Crystal  Symmetry  Functional  Result
CuMg4O2(AsO4)2  P-1  r2SCAN+U  conventional cell volume 207.6 Å³; number of atoms in the cell 17
trigonal ordered AlAs₀.₅Sb₀.₅  #156  PET-OMat-S (machine-learned potential)  unit cell volume (8 atoms) 214.4 Å³; volume per atom 26.80 Å³
cubic C1 Hf3 Ta1  #221  hybrid DFT (HSE06)  unit cell volume (Z = 1) 91.21 Å³
cubic manganese hexafluorotitanate (MnTiF₆)  #225  MACE-MPA-0 (machine-learned potential)  volume of the unit cell 522.7 Å³; number of atoms in the cell 32
orthorhombic Cr1 Ge1 Te2  #58  DFT (PBE)  conventional cell volume 203.8 Å³; number of formula units Z 2
tetragonal Au1 Cu1 Sc1  #123  DFT (PBEsol)  conventional cell volume 97.37 Å³; number of atoms in the cell 6
hexagonal C2 In1 Si1 Zr4  #187  WC  volume of the unit cell 134.6 Å³; number of atoms in the cell 8
tetragonal hafnium dihydride  -  DFT (LDA)  volume of the conventional unit cell 49.72 Å³; number of formula units Z 2
trigonal F2 La2 N1  #164  r2SCAN+rVV10  unit cell volume (5 atoms) 84.50 Å³
RbPtTl  P21/m  DFT (r2SCAN)  unit cell volume 196.3 Å³; number of atoms in the cell 6
AgGaClBr3  P1  DFT (PBEsol)  volume of the conventional unit cell (6 atoms) 187.4 Å³
cubic Al1 Ni2 Ta1  #225  BLYP  volume of the conventional unit cell 221.9 Å³; number of atoms in the cell 16
orthorhombic Ga1 Pd2  #62  PET-OMat-S (machine-learned potential)  conventional cell volume 180.4 Å³; number of atoms in the cell 12
cubic Ac1 Al1 Pt1  #198  DFT (r2SCAN)  unit cell volume (12 atoms) 308.0 Å³
rhombohedral Cd1 O6 Si1 Zn3  #160  DFT (PBEsol)  unit cell volume (hexagonal axes, 33 atoms) 372.7 Å³; volume per atom 11.30 Å³
rhombohedral Al1 Pt1  #166  DFT (LDA)  cell volume V (hexagonal axes) 86.01 Å³; number of atoms in the cell 6; volume per atom 14.34 Å³
monoclinic N2 O7 Ru1  #14  r2SCAN+rVV10  unit cell volume (40 atoms) 471.6 Å³; volume per atom 11.79 Å³
HfZrO4  I41/a  BLYP  unit cell volume (24 atoms) 285.9 Å³; volume per atom 11.91 Å³
monoclinic Al1 Ga1 In2 S1 Se1 Te2  #8  DFT (LDA)  volume of the conventional unit cell 467.5 Å³; number of formula units Z 2
W2CoAg4Cu  P4/mmm  SevenNet-0 (machine-learned potential)  unit-cell volume (8 atoms) 125.2 Å³; volume per atom 15.65 Å³
monoclinic K2 Te5  #12  PET-MAD-S 1.6 (machine-learned potential)  cell volume V (14 atoms) 528.3 Å³
cubic Hf1 Mn4 Zn1  #216  DFT (r2SCAN)  cell volume 352.6 Å³; number of atoms in the cell 24; volume per atom 14.69 Å³
tetragonal O6 Pb1 Sn1 Sr1 Ti1  #123  vdW-DF-C09  unit cell volume (Z = 2) 258.5 Å³
hexagonal Y1 Zn5  #191  DFT (LDA)  unit cell volume 92.92 Å³; number of formula units Z 1